Calculated properties

tetragonal terbium rhodium silicide TbRhSi3 [I4mm, tetragonal] was studied in HSE06 hybrid DFT, where its intrinsic Seebeck coefficient at room temperature with DOS scattering equals 5 μV/K, its intrinsic Seebeck coefficient at 600 K with DOS scattering equals 8 μV/K and its intrinsic Seebeck coefficient at 900 K with DOS scattering equals 9 μV/K.

C2Si3 [Imma] (at 3 GPa) was studied in LAK, where its density of electronic states g(E) within roughly 0.2 eV on either side of the Fermi level equals 0.160 states/eV per atom.

hexagonal neodymium nickel gallium selenide Nd3NiGaSe7 [P63, hexagonal] was studied in r2SCAN meta-GGA, where its conduction-band effective mass parallel to the ab plane equals 6.0 m₀ and its m_e* along c equals 5.0 m₀.

Within r2SCAN+SOC, Mg2CdZn2Te5 [I-4m2] is found to have a spin-orbit-induced spin splitting in the valence band of 0.00 meV, a conduction-band spin splitting of 0.00 meV and a spin-splitting coefficient α_CB of 0.09 eV Å.

Within r2SCAN meta-GGA, tetragonal GaIr2Ti2Li2Si [P-4m2, tetragonal] is found to have a Ga 4p electron count per atom (filled states) of 2.8, a Ga 4p-band center vs. E_F (occupied states) of -2.72 eV, a Si 3p electron count per atom (filled states) of 3.3 and a Si 3p-band center vs. E_F (occupied states) of -3.43 eV.

Within r2SCAN with HSE06 band edges, a Si vacancy defect (Vac(Si)) in monoclinic Y2Si2O7 [P21/m, monoclinic] (site 2e at 0.15 0.25 0.57) is found to have a no. of unpaired electrons for defect charge +3 of 1, a no. of unpaired electrons for defect charge +2 of 0.00, a no. of unpaired electrons for defect charge +1 of 1, a no. of unpaired electrons for defect charge 0 of 0.00, a no. of unpaired electrons for defect charge -2 of 0.00 and a no. of unpaired electrons for defect charge -4 of 0.00.

monoclinic Ca2Mn2Si4O11(OH)4·2H2O [C2, monoclinic] was studied in r2SCAN+U, where its spontaneous polarization equals 1.5 μC/cm2 and its upper limit of the energy barrier to polarisation reversal equals 8.1 meV/atom.

P63mc ZnO(0001)A on P-3m1 SnS2(0001) was studied in r2SCAN+rVV10, where its ideal work of separation (W_sep) equals 0.53 J/m^2, its minimum distance across the interface d_min equals 1.59 Å and its interface dipole Δ equals -0.67 eV.

Ti(10-10) grown on SnO2(101) was studied in r2SCAN+rVV10, where its minimum distance across the interface d_min equals 1.93 Å and its interface dipole Δ equals -1.56 eV.

Within HSE06+SOC, holes in wurtzite ZnS [P63mc] is found to have a Seebeck coefficient at room temperature and a carrier concentration of 1e+20 cm⁻³ of 174 μV/K and a Seebeck coefficient at room temperature and a carrier concentration of 1e+21 cm⁻³ of 62 μV/K.

P-3m1 Co2AlSi2(11-20) on Pm-3m Sc3InN(100) was studied in r2SCAN+rVV10, where its ideal work of separation (W_sep) equals 2.77 J/m^2, its minimum distance across the interface d_min equals 1.97 Å and its contact potential equals 1.63 eV.

MnF2(100) grown on rhombohedral Al2O3(01-12) was studied in r2SCAN+rVV10, where its ideal work of separation (W_sep) equals 1.84 J/m^2, its minimum distance across the interface d_min equals 1.75 Å and its interface dipole Δ equals 0.87 eV.

Within HSE06 hybrid DFT, rhombohedral Ca2TeI2 [R-3m, rhombohedral] is found to have a calculated energy gap of 3.42 eV.

Mg2GeO4 [Imma] (+1% uniaxial strain along [001]) was studied in DFT (PBEsol), where its wavenumber of the lowest-lying optical phonon at the Brillouin zone centre (negative if imaginary) equals 150.4 cm-1.

Within r2SCAN+rVV10, ZrGe(001) grown on Bi2In4S9(101) is found to have a minimum distance across the interface d_min of 2.25 Å and an interface dipole Δ of 0.16 eV.

Ba2TaAs3 [Cmcm] was studied in r2SCAN+rVV10, where its real part of the dielectric function at 633 nm equals 11 and its ε_2 at 633 nm equals 9.0.